DFT results

| crystal | symmetry | experiment | method | energy of formation [eV per atom] |
|---|---|---|---|---|
| cubic Al6 Mg4 O12 Se1 | I-43m | - | DFT-r2SCAN | -3.06 |
| orthorhombic Fe2 Sc6 Zn1 | Immm | - | DFT-r2SCAN | -0.08 |
| PuI3 | Cmcm | formation enthalpy = -130 kcal/mol, or -1.41 eV/atom (298 K) | r²SCAN+rVV10 | -1.42 |
| tetragonal Ba1 Ge3 Rh1 | I4mm | - | DFT-PBEsol | -0.63 |